Computed values

With LDA, we obtain for CdI2-type I2V [#164] (under uniaxial strain of -3% in the [1-100] direction) a lowest zone-center optical phonon frequency (negative if imaginary) of 96.34 cm^-1.

Calculations on N2SrZr [#166] with HSE06 with spin–orbit coupling yield an intrinsic Seebeck coefficient at 600 K of -364 μV K⁻¹ and an intrinsic Seebeck coefficient at 900 K of -286 μV K⁻¹.

With r2SCAN, we obtain for HfMoTa2 [#123] a Re(ε) at 633 nm of 1.8 and an imaginary permittivity ε″ at 633 nm of 24.

Calculations on MgP2RaSr [#36] with r2SCAN+rVV10 yield a conduction-band effective mass of 0.40 mₑ.

Calculations on GdO7SbScY [#74] with r2SCAN yield a Vzz at the Sc nucleus of 5.08 ×10²¹ V/m², an EFG asymmetry parameter η at the Sc site of 0.40, a magnitude of the Sc quadrupole coupling constant of 27.0 MHz, a highest ν_NQR(Sc) of 5.69 MHz, a Vzz at the Sb nucleus of 11.7 ×10²¹ V/m² and an EFG asymmetry parameter η at the Sb site of 0.34.

With PBEsol, we obtain for a (0 1 0)-oriented ordered Ga0.5Al0.5P0.5Sb0.5 surface [#8] (thickness t = 6.1 Å) a surface electron affinity of 4.60 eV.

Calculations on AsLa4Se3 [#139] with r2SCAN+rVV10 yield a volume-specific absorption cross-section σ_abs/V of a small sphere in H₂O (400–700 nm) of 15 μm²/μm³ and a volume-specific absorption cross-section σ_abs/V of a small sphere in H₂O (700–1350 nm) of 29 μm²/μm³.

Calculations on ErPSe4 [#142] with HSE06 (remark: 4f levels left out) yield a calculated band gap Eg of 2.21 eV.

Calculations on KTa(BO3)2 [R-3] with r2SCAN yield a total magnetic moment per atom of 0.00 Bohr magnetons per atom.

Calculations on Ca4O5Zn [#79] with r2SCAN yield a dω/dP of the highest-frequency phonon of 3.7 cm-1/GPa, a Grüneisen parameter γi of the highest-wavenumber mode of 0.95, a lowest mode Grüneisen parameter γi, excluding modes below 50 cm-1 of -1.2 and a K of 116 GPa.

With r2SCAN, we obtain for Na4SSe4W [#14] an average volume per atom of 27.5 Å3/atom.

Calculations on hole-type charge carriers in O6Rh2U [#136] with HSE06 with spin–orbit coupling yield a Seebeck coefficient S at T = 600 K and doping concentration 1e+18 cm⁻³ of 776 μV K⁻¹, a Seebeck coefficient S at T = 600 K and doping concentration 1e+19 cm⁻³ of 577 μV K⁻¹, a Seebeck coefficient S at T = 600 K and doping concentration 1e+20 cm⁻³ of 380 μV K⁻¹ and a Seebeck coefficient S at T = 600 K and doping concentration 1e+21 cm⁻³ of 187 μV K⁻¹.

Calculations on Ba3Cu2Al2F16 [P21] with r2SCAN+U yield an occupation n_2p per F atom of 5.7 and a centre of gravity of the occupied F 2p states with respect to the top of the valence band of -2.69 eV.

With r2SCAN, we obtain for Ba_Sr in Ga4IrRh2Sr [#166] (substitution level 1/4) an a-axis length of 4.212 angstrom, a lattice constant c of 28.31 angstrom, an average of the 6 shortest interatomic distances from the doping site of 3.269 angstrom and a change in average atomic volume of 1.470 %.

Calculations on CLaRh3 [#221] with r2SCAN yield a Re(ε) at 633 nm of 12 and an imaginary permittivity ε″ at 633 nm of 23.

With r2SCAN, we obtain for GeNi3Sb [#62] a ρ of 8.90 g/cm^3, an E_compound − E_competing phases of 34 meV/atom, a cohesive energy of 4.30 eV atom⁻¹ and a density of states at the Fermi level of 0.52 per eV per atom.

Calculations on Se_As in monoclinic As2Se3 (crystallographic site 4e, x/a = 0.37, y/b = 0.2, z/c = 0.76) with r2SCAN+rVV10 with HSE06 band edges yield a zero-phonon line (ZPL) for electron capture at q = 0 of 1.06 eV, a Franck–Condon shift for electron capture at charge 0 of 0.44 eV, an average vibrational quantum for electron capture by a centre of charge 0 of 19 meV, a lower bound on the Huang–Rhys factor S for electron capture in charge state 0 of 23.1, a classical electron capture barrier for charge state 0 of 0.22 eV and a photoluminescence peak energy for radiative recombination of a conduction-band electron with the defect in charge state 0 of 0.63 eV.

Calculations on AgAl2Zn [#12] with r2SCAN yield an average volume per atom of 15.9 Å3/atom.

Calculations on C16H11CdIN2O [P-1] with r2SCAN+rVV10 yield an energy above the convex hull of 195 meV/atom, a cohesive energy of 5.21 eV atom⁻¹, a ρ of 2.20 g/cm^3 and a ΔEf with SOC of -0.074 eV atom⁻¹.

With r2SCAN+rVV10, we obtain for AlSe5SnSr2 [#36] a closest Al–Se contact distance of 2.34 angstrom, a closest Sn–Se contact distance of 2.66 angstrom and a closest Sr–Se contact distance of 3.10 angstrom.

With r2SCAN, we obtain for Co8Ir [#139] a bulk elastic modulus of 213 GPa.

Calculations on Ir5P2Y2 [#123] with r2SCAN yield an average imaginary part of the interband relative permittivity (800–2500 nm) of 32.

Calculations on C3NSe3Y8 [#166] with r2SCAN yield a Re(ε) at 633 nm of 7.4 and an imaginary permittivity ε″ at 633 nm of 6.9.

With r2SCAN, we obtain for Ga2S3SeZn [#1] (remark: signs depend on the cell's orientation) an electro-optic tensor element r32 of -0.09 pm/V, an electro-optic tensor element r12 of 0.07 pm/V, an electro-optic tensor element r43 of -0.05 pm/V, an electro-optic tensor element r62 of 0.04 pm/V, an electro-optic tensor element r33 of 0.03 pm/V and an electro-optic tensor element r21 of -0.03 pm/V.

Calculations on NbP2Ti [#164] with r2SCAN yield a Re(ε) at 633 nm of 1.1 and an imaginary permittivity ε″ at 633 nm of 20.

Calculations on As2CrHf6 [#189] with r2SCAN with spin–orbit coupling yield a Cr orbital moment for magnetization along the b axis of -0.106 Bohr magnetons and a Cr orbital moment for magnetization along [210] of -0.104 Bohr magnetons.

Calculations on Co2PdSc3 [#123] with PBEsol yield an electronic density of states near the Fermi level (within about 0.4 eV) of 0.564 states/eV per atom, a near-EF spin polarization of 9.68 % and a max. atomic spin moment ms of 0.526 Bohr magnetons.

Calculations on C5H6BiCl4N [Cc] with HSE06 yield a calculated smallest valence-to-conduction band separation at the same k-point of 4.02 eV, a calculated band gap including spin-orbit coupling of 3.56 eV and a calculated min. direct gap (incl. SOC) of 3.56 eV.

Calculations on the (100) surface of Sr2AlSbO6 [Fm-3m] (ending in AlSbO4 over Sr2O2, from the bulk band edges) with HSE06 yield a surface electron affinity of 2.65 eV.

Calculations on the 119Sn Mössbauer effect in Rh2SnU2 [#127] with r2SCAN yield an isomeric shift of Sn referred to CaSnO3 or SnO2 of 1.83 mm/s, a QS(Sn) of -0.54 mm/s, a Vzz at the Sn nucleus of 6.54 ×10²¹ V/m² and an EFG asymmetry parameter η at the Sn site of 0.00.

Calculations on STe2Y3 [#12] with HSE06 yield a calculated band gap Eg of 0.00 eV.

Calculations on BiS2Sr4 [#63] with r2SCAN+rVV10 yield a magnitude of the S quadrupole coupling constant of 2.33 MHz and a highest ν_NQR(S) of 1.20 MHz.